DFT results

DFT (r2SCAN) predicts that NbRh6In5 (space group Cmmm) has an interband ε_2 at 0.5 eV of 29, an interband ε_2 at 0.75 eV of 18, an interband ε_2 at 1 eV of 27, an interband ε_2 at 1.25 eV of 30, an interband ε_2 at 1.5 eV of 24 and an interband ε_2 at 2 eV of 27.

MACE-MPA-0 (machine-learned potential) predicts that PdPt2Si4 (space group R-3m) has a cell volume per atom of 16.0 Å³/atom.

r²SCAN+U gives the (010) surface of Sr(VO)2(PO4)2 (space group Fdd2) (ending in V over 2 O) a surface energy per unit area of 0.97 J m⁻².

vdW-DF-cx predicts that the MgLaRhSi2 (100) surface (space group I-4m2) (10.3 Å thick layer) has a WF of 3.25 eV.

DFT (r2SCAN) gives MnCo3Ga2 (space group P-3m1) a magnetic moment of 0.00 μ_B/atom.

DFT (r2SCAN) predicts that Ta3NbGa2B2 (space group P3m1) has a g(E_F) of 0.22 per eV per atom.

DFT-PBEsol predicts that the Mn2B5 (21-30) surface (space group P6_3/mmc) (spin polarization neglected) has a WF of 4.67 eV.

r²SCAN+U gives Na2Co(HPO3)2 (space group P2_12_12_1) a closest H–P contact distance of 1.40 Å, a closest P–O contact distance of 1.53 Å, a closest Co–O contact distance of 2.08 Å and a closest Na–O contact distance of 2.28 Å.

r²SCAN+rVV10 shifted to the HSE06 gap predicts that Cs3Cd2Cl7 (space group I4/mmm) has an ordinary refractive index at 589 nm of 1.76 and a c-axis refractive index at 589 nm of 1.77.

DFT (r2SCAN) gives Mo2Ni3P (space group Fd-3m) an E_f of 0.30 eV atom⁻¹.

r²SCAN+rVV10 shifted to the HSE06 gap predicts that RbPaBi2 (space group R-3m) has a calculated optical absorption onset relative to E_g of 0.32 eV, a photon energy hν at the 10 per micron onset of direct absorption of 1.68 eV, a linear absorption coefficient (direct transitions, 589 nm) of 25 per μm and a η_max of an ideal 0.5 μm thick solar cell (direct transitions only) of 23.3 %.

r²SCAN+U gives TlCeNiF6 (space group P-31c) a ΔE_hull of 134 meV/atom and a mass per unit volume of 5.07 g cm⁻³.

r²SCAN+rVV10 gives Rb2PaI4Br2 (space group C2/m) a ⟨V_Bader⟩(Rb) of 31.6 Å^3, a ⟨V_Bader⟩(Pa) of 21.5 Å^3, a ⟨V_Bader⟩(I) of 52.2 Å^3 and a ⟨V_Bader⟩(Br) of 41.1 Å^3.

DFT (r2SCAN) predicts that LaSnF7 (space group P2_1) has a powder SHG coefficient of 0.16 pm/V, a maximum second-order NLO coefficient d for co-polarized fundamental and SH waves of 0.34 pm/V and a Miller's delta of 0.100 pm/V.

DFT (r2SCAN) predicts that KTa5O13 (space group Pbcm) has a conduction-band effective mass of 3.30 m₀.

r²SCAN with HSE06 band edges gives interstitial H in Na6MgS4 (space group P63mc) (in the growth that favours it most) (remark: further charges may be stable) a defect formation energy at mid-gap of 1.37 eV.

GW (G0W0@r²SCAN) predicts that Ag7Zr6F31 (space group R-3) (+1% strain applied along the [11-20] axis) has a calculated energy band gap of 5.85 eV.

DFT (r2SCAN) predicts that K2MgCuH5 (space group Cmc2_1) has a calculated minimum direct band gap of 2.74 eV.

r²SCAN+rVV10 predicts that C15H12N2OS (space group P-1) has a ΔE_hull of 175 meV/atom, an E_coh per atom of 5.22 eV atom⁻¹ and a mass per unit volume of 1.49 g cm⁻³.

GW (G0W0@HSE06) predicts that Cu2MgGeS2Te2 (space group Fmm2) has a calculated energy band gap of 1.18 eV.

DFT (r2SCAN) predicts that Ba4YCuW2O12 (space group P4/mmm) has a n(W 5d) per atom summed over filled states of 3.0, a W 5d-band center vs. VBM (occupied states) of -6.66 eV, a n(O 2p) per atom summed over filled states of 5.0 and an O 2p-band center vs. VBM (occupied states) of -4.71 eV.

DFT (r2SCAN) gives theta-Al2O3 (space group C2/m) an ε_∞ of 2.97, a frequency of the lowest Γ-point optical mode of 198 cm^-1 and a highest phonon frequency at Γ with the non-analytical term correction of 961 cm^-1. Experiment gives Al2O3 (R-3c) an electronic permittivity of 3.1 (single crystal, 300 K).

DFT (r2SCAN) predicts that ThOs4As12 (space group Im-3) has a mean force-constant self-term for Th of 60 N/m, a mean force-constant self-term for Os of 325 N/m and a mean force-constant self-term for As of 200 N/m.

HSE12 predicts that Y5GaN6 (space group P2/m) (on the lattice of Sc5GaN6) has a calculated energy band gap of 1.16 eV.

DFT (r2SCAN) gives Mg2PSe (space group Cm) an average QTAIM charge of Mg of 1.63 e, an average QTAIM charge of P of -1.62 e and an average QTAIM charge of Se of -1.65 e.

DFT (r2SCAN) gives the (001) surface of YCuSe2 (space group C2/m) (ending in Se over Y, from the bulk band edges) a valence band maximum below the vacuum level of 4.63 eV.

PBEsol+DMFT predicts that SrNiSO6 (space group P312) has a largest long-lived d-shell local moment in the paramagnetic state of 0.040 μ_B and a maximum equal-time d-shell moment of 1.178 μ_B.

r²SCAN+rVV10 predicts that Pm-3m LaB6(111) on P-4m2 AlInAs2(100) [zincblende (110)] (remark: this method failed a lab check: work of separation) has a work of separation of 0.76 J m⁻².

DFT (r2SCAN) predicts that FeNi2Ir (space group Pmmn) has a real part ε_1 of the complex permittivity for 633 nm light of 1.3 and an optical dielectric constant (imaginary part, 633 nm) of 39.

r²SCAN+rVV10 gives Ra5SiI5 (space group C2/m) a plasma frequency of 1.84 eV, an RMS Fermi velocity of 4.16 ×10⁵ m/s, a ρ_0 × λ of 61.8 ×10⁻¹⁶ Ω m², a smallest principal plasma frequency of 1.59 eV, a highest plasma frequency ω_p in any direction of 2.08 eV and a resistivity scaling figure of merit ρλ for the best axis of 50.2 ×10⁻¹⁶ Ω m².

hybrid DFT (HSE06) predicts that the Mg vacancy in barium magnesium carbonate (space group R-3) has an E(2−/0) - E_VBM of 1.15 eV and an E_CBM - E(2−/0) of 5.10 eV.

r²SCAN with HSE06 band edges predicts that Sm at the Sr position in strontium tungstate (space group P4/nbm) (remark: further charges may be stable; 4f levels left out) has an E(0/+) - E_VBM of 4.23 eV and a donor ionization energy (0/+) of 1.11 eV.